Within r²SCAN, the (110) surface of FeSnRuO6 (space group P42nm) (ending in O (out of 3 O) over 2 O (out of 3 O) and Fe2Sn2Ru2O6) is found to have a site-projected magnetic moment of the outermost Fe atoms of 3.70 μB. The (001) surface of Cu2UO2(PO4)2 (space group C2/m) (ending in half a plane of Cu over O) was studied in r²SCAN, where its site-projected magnetic moment of the outermost Cu atoms equals 0.62 μB. Within r²SCAN, the (110) surface of Co1 Ir4 (space group No. 87) (half a plane of Co termination above Ir) is found to have a site-projected magnetic moment of the outermost Co atoms of 2.20 μB. Within r²SCAN, the (40-1) surface of Ni1 S4 V2 (space group No. 12) (S termination above V) is found to have a site-projected magnetic moment of the outermost V atoms of 1.29 μB and a site-projected magnetic moment of the outermost Ni atoms of 1.07 μB.